Computed values

Formula & Space group & Theory & Hydrostatic bulk modulus [GPa] \\
\hline
MgNiPt4Ga2 & P4/mmm & r2SCAN & 195 \\